Computed values

Calculations on Ir2LuTi2 (I4/mmm) with r2SCAN yield a unit cell volume of 188.5 Å³, a number of atoms in the cell of 10 and a volume per atom of 18.85 Å³. With r2SCAN, we obtain for CSbTh3 (Cmcm) a unit cell volume (Z = 4) of 524.6 Å³. Calculations on Re7Fe (Fm-3m) with PBEsol yield a volume of the conventional unit cell of 451.9 Å³ and a number of atoms in the cell of 32. With r2SCAN, we obtain for Pd2RhV2 (I4/mmm) a unit-cell volume (Z = 2) of 140.3 Å³. Calculations on Al4Ti3W (C2/m) with PBEsol yield a conventional cell volume (Z = 2) of 247.2 Å³. With r2SCAN, we obtain for LuN4Sc3 (P-6m2) a volume of the conventional unit cell of 112.7 Å³ and a number of atoms in the cell of 8. Calculations on KNbB2O6 (Cm) with optB86b-vdW yield a cell volume V (Z = 2) of 277.2 Å³. Calculations on RbMg2Zn2As3 (P-4m2) with AM05 yield a unit-cell volume (Z = 1) of 191.5 Å³. Calculations on Cl2Ge (Pnma) with rev-vdW-DF2 yield a unit cell volume (12 atoms) of 298.6 Å³. With r2SCAN, we obtain for Bi2ClDyO4 (P4/mmm) a cell volume V (8 atoms) of 133.8 Å³. With GFN1-xTB (tight binding), we obtain for AlAsGa2P2 (P3m1) a unit-cell volume of 134.3 Å³, a number of formula units Z of 1 and a volume per atom of 22.39 Å³. With PBEsol, we obtain for MgCd3Hg2S6 (P3m1) a unit-cell volume of 294.9 Å³ and a number of formula units Z of 1. With rev-vdW-DF2, we obtain for BrClCuLi4N (Imm2) a unit cell volume of 263.7 Å³ and a number of formula units Z of 2. Calculations on Ti3Hg2Cd3B4 (P-6m2) with r2SCAN yield a conventional cell volume (12 atoms) of 174.1 Å³ and a volume per atom of 14.51 Å³. Calculations on O3PbSi (Pm-3m) with vdW-DF3-opt2 yield a unit cell volume of 51.72 Å³ and a number of atoms in the cell of 5. With PBEsol, we obtain for Ge2SeTe2 (Cmc21) a volume of the conventional unit cell (20 atoms) of 506.6 Å³ and a volume per atom of 25.33 Å³.